DFT results

Q: What does r2SCAN+rVV10 give for CaTi8S16 [P-3m1]?
A: The reflectance dip wavelength is 400 nm and the reflectance at the local minimum of the reflection spectrum is 22 %.